Computed values

Fe3Ni2Si3 (space group P63/mcm) | DFT-r2SCAN | cell volume V (16 atoms): 180.0 Å³
rhombohedral CdRuP₂ (space group R3m, no. 160) | SevenNet-0 (machine-learned potential) (remark: doubtful: it relaxed to a cell whose proportions differ from the given one's by over 8%) | cell volume V (hexagonal axes, Z = 3): 220.2 Å³ | volume per atom: 18.35 Å³
monoclinic Al₉O₁₄ (space group C2/m, no. 12) | DFT-r2SCAN | cell volume V (Z = 2): 445.3 Å³
monoclinic Cs₂HfCl₄Br₂ (space group C2/m, no. 12) | PET-MAD-S 1.6 (machine-learned potential) | cell volume V: 587.4 Å³ | number of formula units Z: 2
hexagonal HfRu₅N₆ (space group P6̄m2, no. 187) | DFT-PBEsol | cell volume V: 159.1 Å³ | number of atoms in the cell: 12
SnSi3C4 (space group P-43m) | DFT-PBEsol | cell volume V (8 atoms): 93.93 Å³ | volume per atom: 11.74 Å³
triclinic AlGa₃P₂As₂ (space group P1̄, no. 2) | PET-OMAD-S (machine-learned potential) | cell volume V (16 atoms): 347.6 Å³
tetragonal PbZnSbF (space group P4/nmm, no. 129) | DFT-PBEsol | cell volume V: 168.6 Å³ | number of formula units Z: 2
orthorhombic dicobalt germanide (space group Pnma, no. 62) | DFT-PBEsol | cell volume V (Z = 4): 133.0 Å³
monoclinic Nb₂Pt₂Ag₃Pd₅ (space group Cm, no. 8) | DFT-r2SCAN | cell volume V (Z = 2): 379.6 Å³
rhombohedral Ta₂Nb₃N₅ (space group R3̄m, no. 166) | DFT-PBEsol | cell volume V (hexagonal axes): 315.2 Å³ | number of formula units Z: 3 | volume per atom: 10.51 Å³
monoclinic RaGeSi₅N₈ (space group Cm, no. 8) | DFT-HSE06 | cell volume V (30 atoms): 371.4 Å³
trigonal LiBaCeCl₆ (space group P3̄1c, no. 163) | r2SCAN+U | cell volume V (Z = 2): 553.7 Å³
YGaN2 (space group R-3m) | WC | cell volume V (hexagonal axes, 12 atoms): 141.9 Å³
alpha-Bi2O3 (space group P21/c) | rev-vdW-DF2 | cell volume V (20 atoms): 332.6 Å³ | volume per atom: 16.63 Å³
elemental ruthenium | B3LYP | cell volume V: 27.60 Å³ | number of atoms in the cell: 2
tetragonal RuPt (space group P4/mmm, no. 123) | DFT-r2SCAN | cell volume V: 28.79 Å³ | number of formula units Z: 1
rhombohedral PbSiGe₂ (space group R3m, no. 160) | DFT-PBE | cell volume V (hexagonal axes, Z = 3): 326.8 Å³
VTaP2 (space group Imm2) | r2SCAN+D3(BJ)-ATM | cell volume V: 115.1 Å³ | number of atoms in the cell: 8
rhombohedral K₆CdTl₆Pb₆ (space group R3̄, no. 148) | DFT-r2SCAN | cell volume V (hexagonal axes): 2083 Å³ | number of formula units Z: 3
tetragonal LaRu₂Ge₂ (space group I4/mmm, no. 139) | MACE-MPA-0 (machine-learned potential) | cell volume V (Z = 2): 193.0 Å³
monoclinic In₂Al₈P₅As₅ (space group Cm, no. 8) | DFT-PBE | cell volume V (40 atoms): 926.4 Å³
cubic Co₂FeAl (space group Fm3̄m, no. 225) | revPBE | cell volume V (Z = 4): 189.7 Å³ | volume per atom: 11.85 Å³
Ta2WCN2 (space group Pm) | r2SCAN+SOC | cell volume V: 67.73 Å³ | number of formula units Z: 1